Crystal	Symmetry	System	Functional	Remark	Result
Cu3AlTe4	P-43m	-	DFT (r2SCAN)	-	unscreened plasma frequency 3.77 eV; root-mean-square Fermi velocity 4.37 ×10⁵ m/s; product of resistivity and mean free path 18.0 ×10⁻¹⁶ Ω m²
Ca2VO4Cl	Pbcm	N_{O}, site 8e at 0.46 0.23 0.62, in the growth that favours it most	r²SCAN with HSE06 band edges	-	defect formation energy E^f for a mid-gap Fermi level 2.14 eV
Nb3AuSn	P2_1/m	-	DFT (r2SCAN)	-	niobium 4d density of states at the Fermi energy per eV per niobium atom 0.71; gold 5d density of states at the Fermi energy per eV per gold atom 0.15; tin 5s density of states at the Fermi energy per eV per tin atom 0.027; tin 5p density of states at the Fermi energy per eV per tin atom 0.12
Pb7SnS6Se2	P-1	Bi_{Pb} (next to 5 S and 1 Se), 1 in 14	DFT (r2SCAN)	doubtful: the cells may differ in a second way, such as a distortion that only some of them made, so their differences needn't come from the stated change	calculated maximum gap around the Fermi energy 0.501 eV; calculated energy gap between occupied and unoccupied states 0.000 eV
ZrMnGe	P4/nmm	-	DFT (r2SCAN)	-	bulk modulus B 120 GPa
ordered Ti2Mo0.5W0.5C2	Pm	-	TM	-	formation enthalpy -0.71 eV atom⁻¹
Mg3NbIr4	P4/mmm	-	DFT (r2SCAN)	metallic, and in good metals electrons carry most of the heat	electronic part of the thermal conductivity at 300 K derived from the electrical resistivity via the W–F law 150 W/(m K); bulk/shear modulus ratio 1.91; longitudinal sound velocity 4.98 km/s; shear wave velocity 2.77 km/s; mean sound velocity v_m 3.08 km/s; T_Debye 372 K; lower limit of lattice thermal conductivity 0.96 W/(m K)
Cd4TeSe3	Pmm2	electrons	r²SCAN with spin–orbit coupling	-	thermopower S with 1e+18 carriers/cm³ at 600 K -287 μV K⁻¹; thermopower S with 1e+19 carriers/cm³ at 600 K -122 μV K⁻¹
ordered Ta0.5Nb0.5Mo2	P-3m1	-	rSCAN	doubtful: it includes the strain energy of another functional's geometry	formation enthalpy -0.10 eV atom⁻¹
Ce4N2Se3	C2/c	at 300 K	DFT (r2SCAN)	-	3rd-order/2nd-order force ratio in percent for thermal displacements with classical statistics 15; percent 4-phonon contribution to τ⁻¹ of heat-carrying phonons 9; Wigner coherence term as a percentage of total κ_L 7
Fr2AgAmBr6	Fm-3m	-	r²SCAN+rVV10	-	calculated band gap E_g 0.27 eV
aluminum oxychloride	Pmmn	-	r²SCAN+rVV10	-	electron effective mass m* 0.40 mₑ